Calculated properties

| crystal | symmetry | case | method | remark | E_f [eV/atom] |
|---|---|---|---|---|---|
| Al1 As1 B2 P2 | I-4m2, tetragonal | - | PET-OMat-S (machine-learned potential) | - | -0.2 |
| Al8 Ho1 Mn4 | I4/mmm, tetragonal | - | DFT-r2SCAN | - | -0.4 |
| Ag2 Br5 Cs2 | P4/mmm, tetragonal | - | r2SCAN+rVV10 | - | -1.1 |
| Ge2 Sc2 Te5 | Cm, monoclinic | - | r2SCAN+rVV10 | - | -0.8 |
| Cu1 Mo2 O8 Zn1 | P-1, triclinic | - | MS0 | doubtful: it includes the strain energy of another functional's geometry | -1.7 |
| Cu1 Pd1 S3 Sb1 | P212121, orthorhombic | - | DFT-r2SCAN | - | -0.4 |
| KCmGeSe4 | P21, monoclinic | - | r2SCAN+rVV10 | - | -1.3 |
| Ga1 Pt1 Zn2 | C2/m, monoclinic | - | DFT-r2SCAN | - | -0.4 |
| Ag1 Cu3 S2 | R-3m, rhombohedral | - | DFT-HSE06 | doubtful: it includes the strain energy of another functional's geometry | -0.1 |
| CaLaIrPt | Amm2 | - | DFT-r2SCAN | - | -0.8 |
| La3NTeSe | P21/m | - | r2SCAN+rVV10 | - | -1.9 |
| Y3ZnAl2 | P4/mmm | - | optPBE-vdW | - | -0.4 |
| Cu1 Ru2 Ti3 | P-3m1, trigonal | - | WC | doubtful: it includes the strain energy of another functional's geometry | -0.5 |
| Ag1 Cd1 Cu1 S2 Se2 Sn1 | C2, monoclinic | 1 + 1 superlattice | MS2 | doubtful: it includes the strain energy of another functional's geometry | -0.3 |
| Cu2PtIn | I4/mmm | - | SCAN | doubtful: it includes the strain energy of another functional's geometry | -0.2 |
| BeAl2Te4 | I-4 | - | DFT-PBEsol | - | -0.4 |